Within r2SCAN+DMFT at 600 K with a fixed double counting, paramagnetic, CoNi8 (I4/mmm) (double counting: fixed, bands: r2scan, kelvin: 600) is found to have a calculated paramagnetic-phase band gap from dynamical mean-field theory of 0.0 eV, a maximum persistent local magnetic moment along one axis in the paramagnetic state (DMFT) of 1.07 μ_B and a largest equal-time local moment ⟨m_z²⟩^(1/2) from dynamical mean-field theory (DMFT) of 1.66 μ_B.
Within PBEsol+DMFT at 600 K with a fixed double counting, paramagnetic, orthorhombic Nb1 Sn1 Ti1 V1 (Pmmm, #47) (double counting: fixed, bands: pbesol, kelvin: 600) is found to have a calculated paramagnetic-phase band gap from dynamical mean-field theory of 0.0 eV, a DMFT mass enhancement 1/Z of 1.50, a coefficient of the T-linear electronic heat capacity per formula unit in DMFT of 30.3 mJ/(mol K²), a maximum persistent local magnetic moment along one axis in the paramagnetic state (DMFT) of 1.00 μ_B and a largest equal-time local moment ⟨m_z²⟩^(1/2) from dynamical mean-field theory (DMFT) of 2.16 μ_B.
hexagonal Al2 B1 Fe6 (P-62m, #189) was studied in r2SCAN+DMFT at 600 K with a fixed double counting, paramagnetic, where its calculated paramagnetic-phase band gap from dynamical mean-field theory equals 0.0 eV, its largest equal-time local moment ⟨m_z²⟩^(1/2) from dynamical mean-field theory (DMFT) equals 2.20 μ_B and its maximum persistent local magnetic moment along one axis in the paramagnetic state (DMFT) equals 1.60 μ_B.
Within PBEsol+DMFT at 600 K with a fixed double counting, paramagnetic, tetragonal Ni2 Pd3 (I4/mmm, #139) (double counting: fixed, bands: pbesol, kelvin: 600) is found to have a calculated paramagnetic-phase band gap from dynamical mean-field theory of 0.0 eV, a DMFT mass enhancement 1/Z of 2.07, a coefficient of the T-linear electronic heat capacity per formula unit in DMFT of 67.6 mJ/(mol K²), a maximum persistent local magnetic moment along one axis in the paramagnetic state (DMFT) of 0.62 μ_B and a largest equal-time local moment ⟨m_z²⟩^(1/2) from dynamical mean-field theory (DMFT) of 1.08 μ_B.
tetragonal Al4 Fe5 (I4/mmm, #139) was studied in r2SCAN+DMFT at 600 K with a fixed double counting, paramagnetic, where its calculated paramagnetic-phase band gap from dynamical mean-field theory equals 0.0 eV, its largest equal-time local moment ⟨m_z²⟩^(1/2) from dynamical mean-field theory (DMFT) equals 2.31 μ_B and its maximum persistent local magnetic moment along one axis in the paramagnetic state (DMFT) equals 1.78 μ_B.
Within PBEsol+DMFT at 600 K with a fixed double counting, paramagnetic, tetragonal Ag1 Ni1 Pd2 (P4/mmm, #123) (double counting: fixed, bands: pbesol, kelvin: 600) is found to have a calculated paramagnetic-phase band gap from dynamical mean-field theory of 0.0 eV, a maximum persistent local magnetic moment along one axis in the paramagnetic state (DMFT) of 0.70 μ_B and a largest equal-time local moment ⟨m_z²⟩^(1/2) from dynamical mean-field theory (DMFT) of 1.07 μ_B.
hexagonal N4 Si2 V1 (P63/mmc, #194) (double counting: fixed, bands: pbesol, kelvin: 600) was studied in PBEsol+DMFT at 600 K with a fixed double counting, paramagnetic, where its calculated paramagnetic-phase band gap from dynamical mean-field theory equals 0.0 eV, its DMFT mass enhancement 1/Z equals 1.85, its coefficient of the T-linear electronic heat capacity per formula unit in DMFT equals 14.9 mJ/(mol K²), its maximum persistent local magnetic moment along one axis in the paramagnetic state (DMFT) equals 0.53 μ_B and its largest equal-time local moment ⟨m_z²⟩^(1/2) from dynamical mean-field theory (DMFT) equals 1.70 μ_B.
rhombohedral Mn1 Re3 Ti2 W10 (R-3m, #166) (double counting: fixed, bands: pbesol, kelvin: 600) was studied in PBEsol+DMFT at 600 K with a fixed double counting, paramagnetic, where its calculated paramagnetic-phase band gap from dynamical mean-field theory equals 0.0 eV, its DMFT mass enhancement 1/Z equals 1.25, its coefficient of the T-linear electronic heat capacity per formula unit in DMFT equals 32.6 mJ/(mol K²), its maximum persistent local magnetic moment along one axis in the paramagnetic state (DMFT) equals 0.93 μ_B and its largest equal-time local moment ⟨m_z²⟩^(1/2) from dynamical mean-field theory (DMFT) equals 2.23 μ_B.
Within r2SCAN+DMFT at 600 K with a fixed double counting, paramagnetic, orthorhombic Al2 Fe3 Th1 (Cmmm, #65) is found to have a calculated paramagnetic-phase band gap from dynamical mean-field theory of 0.0 eV, a largest equal-time local moment ⟨m_z²⟩^(1/2) from dynamical mean-field theory (DMFT) of 2.12 μ_B and a DMFT persistent local moment of 1.33 μ_B.
tetragonal Cr3 Mn2 (I4/mmm, #139) (u: 5.5, double counting: fixed, bands: r2scan, kelvin: 600) was studied in r2SCAN+DMFT at 600 K with U = 5.5 eV and a fixed double counting, paramagnetic, where its calculated paramagnetic-phase band gap from dynamical mean-field theory equals 0.0 eV, its maximum persistent local magnetic moment along one axis in the paramagnetic state (DMFT) equals 1.16 μ_B and its largest equal-time local moment ⟨m_z²⟩^(1/2) from dynamical mean-field theory (DMFT) equals 2.44 μ_B.
monoclinic Co6 Fe1 (C2/m, #12) was studied in r2SCAN+DMFT at 600 K with a fixed double counting, paramagnetic, where its calculated paramagnetic-phase band gap from dynamical mean-field theory equals 0.0 eV, its largest equal-time local moment ⟨m_z²⟩^(1/2) from dynamical mean-field theory (DMFT) equals 2.58 μ_B and its maximum persistent local magnetic moment along one axis in the paramagnetic state (DMFT) equals 2.24 μ_B.
Within r2SCAN+DMFT at 600 K with U = 3.2 eV and a fixed double counting, paramagnetic, monoclinic C3 Cr2 Tb2 (C2/m, #12) (u: 3.2, double counting: fixed, bands: r2scan, kelvin: 600) (remark: 4f levels left out; 4f moments left out) is found to have a calculated paramagnetic-phase band gap from dynamical mean-field theory of 0.0 eV, a DMFT mass enhancement 1/Z of 1.13, a coefficient of the T-linear electronic heat capacity per formula unit in DMFT of 11.3 mJ/(mol K²), a maximum persistent local magnetic moment along one axis in the paramagnetic state (DMFT) of 0.21 μ_B and a largest equal-time local moment ⟨m_z²⟩^(1/2) from dynamical mean-field theory (DMFT) of 1.831 μ_B.
rhombohedral As12 V11 (R-3, #148) (double counting: fixed, kelvin: 600) was studied in PBEsol+DMFT at 600 K with a fixed double counting, paramagnetic, where its calculated paramagnetic-phase band gap from dynamical mean-field theory equals 0.0 eV, its DMFT mass enhancement 1/Z equals 2.20, its coefficient of the T-linear electronic heat capacity per formula unit in DMFT equals 136.7 mJ/(mol K²), its maximum persistent local magnetic moment along one axis in the paramagnetic state (DMFT) equals 1.20 μ_B and its largest equal-time local moment ⟨m_z²⟩^(1/2) from dynamical mean-field theory (DMFT) equals 2.16 μ_B.
monoclinic Mn7 Os3 (P21, #4) (double counting: fixed, kelvin: 600) was studied in r2SCAN+DMFT at 600 K with a fixed double counting, paramagnetic, where its calculated paramagnetic-phase band gap from dynamical mean-field theory equals 0.0 eV, its maximum persistent local magnetic moment along one axis in the paramagnetic state (DMFT) equals 3.28 μ_B and its largest equal-time local moment ⟨m_z²⟩^(1/2) from dynamical mean-field theory (DMFT) equals 3.53 μ_B.
full-Heusler Fe2VGa (double counting: fixed, bands: r2scan, kelvin: 600) was studied in r2SCAN+DMFT at 600 K with a fixed double counting, paramagnetic, where its calculated paramagnetic-phase band gap from dynamical mean-field theory equals 0.0 eV, its maximum persistent local magnetic moment along one axis in the paramagnetic state (DMFT) equals 0.07 μ_B and its largest equal-time local moment ⟨m_z²⟩^(1/2) from dynamical mean-field theory (DMFT) equals 1.71 μ_B.
rhombohedral C2 Cr1 Nb1 (R-3m, #166) (j: 0.35, double counting: fixed, bands: pbesol, kelvin: 600) was studied in PBEsol+DMFT at 600 K with J = 0.35 eV and a fixed double counting, paramagnetic, where its calculated paramagnetic-phase band gap from dynamical mean-field theory equals 0.0 eV, its DMFT mass enhancement 1/Z equals 1.50, its coefficient of the T-linear electronic heat capacity per formula unit in DMFT equals 12.4 mJ/(mol K²), its maximum persistent local magnetic moment along one axis in the paramagnetic state (DMFT) equals 0.60 μ_B and its largest equal-time local moment ⟨m_z²⟩^(1/2) from dynamical mean-field theory (DMFT) equals 1.85 μ_B.
Within PBEsol+DMFT at 600 K with a fixed double counting, paramagnetic, orthorhombic Fe1 Ru1 Si1 (Pnma, #62) (double counting: fixed, bands: pbesol, kelvin: 600) is found to have a calculated paramagnetic-phase band gap from dynamical mean-field theory of 0.0 eV, a DMFT mass enhancement 1/Z of 1.43, a coefficient of the T-linear electronic heat capacity per formula unit in DMFT of 9.0 mJ/(mol K²), a maximum persistent local magnetic moment along one axis in the paramagnetic state (DMFT) of 0.42 μ_B and a largest equal-time local moment ⟨m_z²⟩^(1/2) from dynamical mean-field theory (DMFT) of 1.75 μ_B.
rhombohedral Co15 Cr1 Y8 (R-3m, #166) (double counting: fixed, bands: pbesol, kelvin: 600) was studied in PBEsol+DMFT at 600 K with a fixed double counting, paramagnetic, where its calculated paramagnetic-phase band gap from dynamical mean-field theory equals 0.0 eV, its DMFT persistent local moment equals 2.94 μ_B and its DMFT instantaneous local magnetic moment equals 3.37 μ_B.
Within PBEsol+DMFT at 600 K with a fixed double counting, paramagnetic, cubic C1 In2 Nb3 (P4132, #213) is found to have a calculated paramagnetic-phase band gap from dynamical mean-field theory of 0.0 eV, a DMFT mass enhancement 1/Z of 1.10, a coefficient of the T-linear electronic heat capacity per formula unit in DMFT of 4.5 mJ/(mol K²), a largest equal-time local moment ⟨m_z²⟩^(1/2) from dynamical mean-field theory (DMFT) of 1.71 μ_B and a maximum persistent local magnetic moment along one axis in the paramagnetic state (DMFT) of 0.00 μ_B.
tetragonal Co5 Ga2 Mn1 (I4/mmm, #139) was studied in r2SCAN+DMFT at 600 K with a fixed double counting, paramagnetic, where its calculated paramagnetic-phase band gap from dynamical mean-field theory equals 0.0 eV, its largest equal-time local moment ⟨m_z²⟩^(1/2) from dynamical mean-field theory (DMFT) equals 3.46 μ_B and its maximum persistent local magnetic moment along one axis in the paramagnetic state (DMFT) equals 3.22 μ_B.
rhombohedral Al1 Be9 Fe6 Nb3 Sc5 (R3m, #160) (double counting: fixed, bands: pbesol, kelvin: 600) was studied in PBEsol+DMFT at 600 K with a fixed double counting, paramagnetic, where its calculated paramagnetic-phase band gap from dynamical mean-field theory equals 0.0 eV, its DMFT mass enhancement 1/Z equals 1.37, its coefficient of the T-linear electronic heat capacity per formula unit in DMFT equals 53.1 mJ/(mol K²), its maximum persistent local magnetic moment along one axis in the paramagnetic state (DMFT) equals 0.49 μ_B and its largest equal-time local moment ⟨m_z²⟩^(1/2) from dynamical mean-field theory (DMFT) equals 1.86 μ_B.
Within PBEsol+DMFT at 600 K with a fixed double counting, paramagnetic, hexagonal Ge2 N4 V1 (P63/mmc, #194) (double counting: fixed, bands: pbesol, kelvin: 600) is found to have a calculated paramagnetic-phase band gap from dynamical mean-field theory of 0.0 eV, a DMFT mass enhancement 1/Z of 2.04, a coefficient of the T-linear electronic heat capacity per formula unit in DMFT of 25.3 mJ/(mol K²), a maximum persistent local magnetic moment along one axis in the paramagnetic state (DMFT) of 0.62 μ_B and a largest equal-time local moment ⟨m_z²⟩^(1/2) from dynamical mean-field theory (DMFT) of 1.72 μ_B.
Within r2SCAN+DMFT at 600 K with a fixed double counting, paramagnetic, orthorhombic Co2 Mn1 Si1 (Imm2, #44) (double counting: fixed, bands: r2scan, kelvin: 600) is found to have a calculated paramagnetic-phase band gap from dynamical mean-field theory of 0.0 eV, a DMFT persistent local moment of 2.62 μ_B and a largest equal-time local moment ⟨m_z²⟩^(1/2) from dynamical mean-field theory (DMFT) of 3.02 μ_B. In experiments on Co2 Mn1 Si1 (full-Heusler, Fm-3m), the band gap is 0 eV (metallic, no gap).
hexagonal Co6 Pd1 Pt1 (P-6m2, #187) was studied in r2SCAN+DMFT at 600 K with a fixed double counting, paramagnetic, where its calculated paramagnetic-phase band gap from dynamical mean-field theory equals 0.0 eV, its largest equal-time local moment ⟨m_z²⟩^(1/2) from dynamical mean-field theory (DMFT) equals 1.64 μ_B and its maximum persistent local magnetic moment along one axis in the paramagnetic state (DMFT) equals 0.92 μ_B.